{"compound": "P-3m1 SnS2(0001) on Fm-3m HfO2(111)", "method": "r²SCAN+rVV10", "W_sep [J m⁻²]": 0.450, "smallest cross-interface atomic separation [angstrom]": 3.23, "interface dipole Δ [eV]": -0.570}
{"compound": "Cs2CuCdBr6 (cesium copper cadmium bromide)", "space_group": "#139", "method": "r²SCAN+rVV10 shifted to the HSE06 gap", "calculated energy difference ΔE (absorption onset minus band gap) [eV]": 0.20, "direct optical absorption onset E_onset at 10 μm⁻¹ [eV]": 1.89, "limiting efficiency of a 0.5-micrometre-thick solar cell based on the direct absorption spectrum [%]": 21.2}
{"compound": "intermetallic Zn3Sc2Os", "space_group": "#123", "method": "DFT-r2SCAN", "remark": "without LO-TO splitting", "ω_max(Γ) [cm-1]": 325}
{"compound": "V2O3(SeO3)2", "space_group": "#14", "system": "oxygen vacancy (Vac_O), at (0.06, 0.54, 0.84), Wyckoff 4e, for the growth condition that minimizes the defect's E_f", "method": "r²SCAN+rVV10 with HSE06 band edges", "remark": "further charges may be stable", "defect formation energy at the valence band maximum (q = +2) [eV]": -2.54, "defect formation energy at the valence band maximum (q = +1) [eV]": -0.31, "defect formation energy at the valence band maximum (q = 0) [eV]": 1.63}